With PET-MAD-S 1.6 (machine-learned potential), we obtain for B19 MoPt a cell volume V of 60.44 Å³, a number of atoms in the cell of 4 and a volume per atom of 15.11 Å³.
Calculations on Sr2TeF2 (space group I4/mmm) with r²SCAN yield a cell volume V of 228.2 Å³ and a number of atoms in the cell of 10.